r2SCAN predicts that LaFe4Si4 (I4/m) has a field gradient Vzz (La) of 11.2 ×10²¹ V/m², a field gradient's asymmetry (La) of 0.00, a quadrupole coupling size (La) of 56.0 MHz, a highest NQR line (La) of 12.0 MHz, a field gradient Vzz (Fe) of 3.14 ×10²¹ V/m² and a field gradient's asymmetry (Fe) of 0.04.
r2SCAN gives MgFeGe (P4/nmm) a field gradient Vzz (Ge) of -3.50 ×10²¹ V/m², a field gradient's asymmetry (Ge) of 0.00, a quadrupole coupling size (Ge) of 16.6 MHz and a highest NQR line (Ge) of 2.77 MHz.
r²SCAN+rVV10 predicts that KYZnCl<sub>6</sub> (P-31c) has a field gradient Vzz (K) of -0.50 ×10²¹ V/m², a field gradient's asymmetry (K) of 0.00, a quadrupole coupling size (K) of 0.733 MHz, a highest NQR line (K) of 0.366 MHz, a field gradient Vzz (Y) of 1.73 ×10²¹ V/m² and a field gradient's asymmetry (Y) of 0.00.
r2SCAN gives DyMgPd (P-62m) a field gradient Vzz (Mg) of 0.47 ×10²¹ V/m², a field gradient's asymmetry (Mg) of 0.51, a quadrupole coupling size (Mg) of 2.28 MHz and a highest NQR line (Mg) of 0.655 MHz.
r2SCAN gives BaCaAgF<sub>7</sub> (P2<sub>1</sub>/c) a field gradient Vzz (Ag) of -3.41 ×10²¹ V/m², a field gradient's asymmetry (Ag) of 0.13, a field gradient Vzz (Ba) of 5.75 ×10²¹ V/m², a field gradient's asymmetry (Ba) of 0.57, a quadrupole coupling size (Ba) of 32.8 MHz and a highest NQR line (Ba) of 17.3 MHz.
r2SCAN gives skutterudite CoSb<sub>3</sub> a field gradient Vzz (Co) of -1.75 ×10²¹ V/m², a field gradient's asymmetry (Co) of 0.00, a quadrupole coupling size (Co) of 17.8 MHz, a highest NQR line (Co) of 3.81 MHz, a field gradient Vzz (Sb) of -17.2 ×10²¹ V/m² and a field gradient's asymmetry (Sb) of 0.64.
r²SCAN+rVV10 predicts that Y<sub>3</sub>CTe<sub>2</sub> (C2/c) has a field gradient Vzz (C) of 1.69 ×10²¹ V/m², a field gradient's asymmetry (C) of 0.10, a field gradient Vzz (Te) of 8.07 ×10²¹ V/m² and a field gradient's asymmetry (Te) of 0.73.
r2SCAN predicts that Cu3GeS4 (I-42m) has a field gradient Vzz (Ge) of -0.06 ×10²¹ V/m², a field gradient's asymmetry (Ge) of 0.00, a quadrupole coupling size (Ge) of 0.268 MHz, a highest NQR line (Ge) of 0.045 MHz, a field gradient Vzz (S) of 12.3 ×10²¹ V/m² and a field gradient's asymmetry (S) of 0.02.
r²SCAN+rVV10 predicts that ordered Hg<sub>0.5</sub>Cd<sub>0.5</sub>S (R-3m) has a field gradient Vzz (Cd) of 2.35 ×10²¹ V/m², a field gradient's asymmetry (Cd) of 0.00, a field gradient Vzz (S) of 13.5 ×10²¹ V/m², a field gradient's asymmetry (S) of 0.00, a quadrupole coupling size (S) of 22.6 MHz and a highest NQR line (S) of 11.3 MHz.
r2SCAN predicts that Y2AsSe (I41/amd) has a field gradient Vzz (Se) of 2.03 ×10²¹ V/m² and a field gradient's asymmetry (Se) of 0.00.
r2SCAN predicts that SrNiZn (P-6m2) has a field gradient Vzz (Sr) of -4.53 ×10²¹ V/m², a field gradient's asymmetry (Sr) of 0.00, a quadrupole coupling size (Sr) of 33.4 MHz, a highest NQR line (Sr) of 5.56 MHz, a field gradient Vzz (Ni) of 1.13 ×10²¹ V/m² and a field gradient's asymmetry (Ni) of 0.00.
r2SCAN predicts that Mg<sub>6</sub>In<sub>12</sub>Sn (R-3m) has a field gradient Vzz (Mg) of -0.64 ×10²¹ V/m², a field gradient's asymmetry (Mg) of 0.19, a quadrupole coupling size (Mg) of 3.10 MHz, a highest NQR line (Mg) of 0.923 MHz, a field gradient Vzz (Sn) of -11.7 ×10²¹ V/m² and a field gradient's asymmetry (Sn) of 0.00.
r2SCAN predicts that MgSnTeO<sub>6</sub> (P-31c) has a field gradient Vzz (Te) of 0.87 ×10²¹ V/m², a field gradient's asymmetry (Te) of 0.00, a field gradient Vzz (O) of 13.1 ×10²¹ V/m², a field gradient's asymmetry (O) of 0.69, a quadrupole coupling size (O) of 8.14 MHz and a highest NQR line (O) of 2.26 MHz.
r²SCAN+U predicts that Rb<sub>2</sub>LiCrO<sub>4</sub> (Fddd) has a field gradient Vzz (O) of -4.17 ×10²¹ V/m², a field gradient's asymmetry (O) of 0.89, a quadrupole coupling size (O) of 2.58 MHz and a highest NQR line (O) of 0.694 MHz.
r²SCAN+rVV10 predicts that CsAg<sub>2</sub>LaBr<sub>6</sub> (C2/m) has a field gradient Vzz (La) of -1.10 ×10²¹ V/m², a field gradient's asymmetry (La) of 0.69, a quadrupole coupling size (La) of 5.46 MHz and a highest NQR line (La) of 1.11 MHz.
r2SCAN predicts that CaRhGa<sub>4</sub> (Pmma) has a field gradient Vzz (Ca) of -1.99 ×10²¹ V/m², a field gradient's asymmetry (Ca) of 0.91, a quadrupole coupling size (Ca) of 1.97 MHz, a highest NQR line (Ca) of 0.384 MHz, a field gradient Vzz (Rh) of 0.79 ×10²¹ V/m² and a field gradient's asymmetry (Rh) of 0.08.
r2SCAN gives TiPd<sub>12</sub>Sn<sub>3</sub> (P4/mmm) a field gradient Vzz (Ti) of 0.62 ×10²¹ V/m², a field gradient's asymmetry (Ti) of 0.00, a quadrupole coupling size (Ti) of 3.68 MHz and a highest NQR line (Ti) of 0.788 MHz.
r²SCAN+rVV10 predicts that C<sub>2</sub>H<sub>8</sub>CdCl<sub>2</sub>N<sub>4</sub>S<sub>2</sub> (Pmn2<sub>1</sub>) has a field gradient Vzz (Cd) of -12.2 ×10²¹ V/m², a field gradient's asymmetry (Cd) of 0.13, a field gradient Vzz (C) of 2.97 ×10²¹ V/m², a field gradient's asymmetry (C) of 0.18, a field gradient Vzz (S) of 20.6 ×10²¹ V/m² and a field gradient's asymmetry (S) of 0.30.
r²SCAN+rVV10 gives CsMgRuCl<sub>6</sub> (P312) a field gradient Vzz (Cl) of 14.0 ×10²¹ V/m², a field gradient's asymmetry (Cl) of 0.62, a quadrupole coupling size (Cl) of 27.7 MHz and a highest NQR line (Cl) of 14.7 MHz.
r2SCAN gives La<sub>6</sub>ZnGa (I4/mmm) a field gradient Vzz (Ga) of -2.13 ×10²¹ V/m², a field gradient's asymmetry (Ga) of 0.00, a quadrupole coupling size (Ga) of 8.79 MHz and a highest NQR line (Ga) of 4.39 MHz.
r2SCAN gives Mg<sub>2</sub>Ir<sub>2</sub>AgZn<sub>5</sub> (P4/mbm) a field gradient Vzz (Mg) of -4.15 ×10²¹ V/m², a field gradient's asymmetry (Mg) of 0.67, a quadrupole coupling size (Mg) of 20.0 MHz, a highest NQR line (Mg) of 5.58 MHz and a field gradient's asymmetry (Ag) of 0.00.
r2SCAN predicts that Ca<sub>3</sub>Au<sub>4</sub>Al<sub>2</sub> (C2/m) has a field gradient Vzz (Al) of 2.14 ×10²¹ V/m², a field gradient's asymmetry (Al) of 0.59, a quadrupole coupling size (Al) of 7.58 MHz and a highest NQR line (Al) of 2.15 MHz.
r2SCAN gives Ti<sub>5</sub>Rh (Cmmm) a field gradient Vzz (Rh) of 7.75 ×10²¹ V/m² and a field gradient's asymmetry (Rh) of 0.17.
r²SCAN+rVV10 predicts that CsCuZrSeS2 (Cmcm) has a field gradient Vzz (Cs) of -8.50 ×10²¹ V/m², a field gradient's asymmetry (Cs) of 0.87, a quadrupole coupling size (Cs) of 0.705 MHz, a highest NQR line (Cs) of 0.139 MHz, a field gradient Vzz (Cu) of 0.41 ×10²¹ V/m² and a field gradient's asymmetry (Cu) of 0.86.